{"formula": "CsLaIn2Cl6", "sg": "R3, No. 146", "xc": "r2SCAN+rVV10 shifted to the HSE06 gap", "E_onset (direct absorption, α = 1/μm) [eV]": 4.40, "theoretical absorption onset relative to the band gap [eV]": 0.14, "E_onset (direct absorption, α = 10/μm) [eV]": 4.58, "direct absorption coefficient at 589 nm [per μm]": 0.00, "ideal PCE at 0.5 μm absorber thickness (direct transitions only) [%]": 0.0}
{"formula": "Cs4TlF5", "sg": "I4, No. 79", "xc": "r2SCAN shifted to the HSE06 gap", "E_onset (direct absorption, α = 1/μm) [eV]": 5.99, "theoretical absorption onset relative to the band gap [eV]": 0.10, "E_onset (direct absorption, α = 10/μm) [eV]": 5.99, "direct absorption coefficient at 589 nm [per μm]": 0.00, "ideal PCE at 0.5 μm absorber thickness (direct transitions only) [%]": 0.0}